Simulation summary

Calculations on Sr₂Pd₄AuGa₃ (space group #115) with DFT (r2SCAN) yield a reflectance (450 nm) of 49 %, a reflectance (550 nm) of 59 %, a reflectance (633 nm) of 66 % and a reflectance (650 nm) of 67 %.
With DFT (r2SCAN), we obtain for Ag₃Ga₂Al₆ (space group #166) a reflectance (450 nm) of 86 %, a reflectance (550 nm) of 86 %, a reflectance (633 nm) of 86 % and a reflectance (650 nm) of 86 %.
Calculations on Ni2GeSi (space group P21/m) with DFT (r2SCAN) yield a reflectance (450 nm) of 48 %, a reflectance (550 nm) of 54 %, a reflectance (633 nm) of 54 % and a reflectance (650 nm) of 53 %.
With DFT (r2SCAN), we obtain for Y₂AgIn₂ (space group #12) a reflectance (450 nm) of 39 %, a reflectance (550 nm) of 42 %, a reflectance (633 nm) of 48 % and a reflectance (650 nm) of 50 %.
Calculations on Tm₃Ru₂Ge₃ (space group #63) with DFT (r2SCAN) yield a reflectance (450 nm) of 43 %, a reflectance (550 nm) of 43 %, a reflectance (633 nm) of 45 % and a reflectance (650 nm) of 46 %.
Calculations on lautite (CuAsS) (space group #62) with DFT (r2SCAN) yield a reflectance (450 nm) of 38 %, a reflectance (550 nm) of 39 %, a reflectance (633 nm) of 35 % and a reflectance (650 nm) of 35 %.
With DFT (r2SCAN), we obtain for Ca2Pt3Si (space group R-3m) a reflectance (450 nm) of 59 %, a reflectance (550 nm) of 62 %, a reflectance (633 nm) of 65 % and a reflectance (650 nm) of 66 %.
With DFT (r2SCAN), we obtain for Mn₂NiZn (space group #99) a reflectance (450 nm) of 55 %, a reflectance (550 nm) of 54 %, a reflectance (633 nm) of 51 % and a reflectance (650 nm) of 51 %.
With DFT (r2SCAN), we obtain for NiRhGe (space group #62) a reflectance (450 nm) of 48 %, a reflectance (550 nm) of 47 %, a reflectance (633 nm) of 53 % and a reflectance (650 nm) of 54 %.
With DFT (r2SCAN), we obtain for LaAgAu (space group Immm) a reflectance (450 nm) of 50 %, a reflectance (550 nm) of 55 %, a reflectance (633 nm) of 65 % and a reflectance (650 nm) of 68 %.
Calculations on Ti₂VMo₃ (space group #65) with DFT (r2SCAN) yield a reflectance (450 nm) of 56 %, a reflectance (550 nm) of 58 %, a reflectance (633 nm) of 56 % and a reflectance (650 nm) of 56 %.
With r2SCAN+rVV10, we obtain for LiBiSn2Se4 (space group P2/m) a reflectance (450 nm) of 51 %, a reflectance (550 nm) of 54 %, a reflectance (633 nm) of 59 % and a reflectance (650 nm) of 59 %.
Calculations on TaNbWMn (space group #99) with DFT (r2SCAN) yield a reflectance (450 nm) of 57 %, a reflectance (550 nm) of 55 %, a reflectance (633 nm) of 56 % and a reflectance (650 nm) of 57 %.
Calculations on Ni₄Zn₃Sn (space group #139) with DFT (r2SCAN) yield a reflectance (450 nm) of 35 %, a reflectance (550 nm) of 46 %, a reflectance (633 nm) of 57 % and a reflectance (650 nm) of 58 %.
Calculations on C1b MnRhSb with DFT (r2SCAN) yield a reflectance (450 nm) of 45 %, a reflectance (550 nm) of 37 %, a reflectance (633 nm) of 38 % and a reflectance (650 nm) of 38 %.
Calculations on Ti₃Cu₃Ga₂ (space group #47) with DFT (r2SCAN) yield a reflectance (450 nm) of 44 %, a reflectance (550 nm) of 50 %, a reflectance (633 nm) of 52 % and a reflectance (650 nm) of 52 %.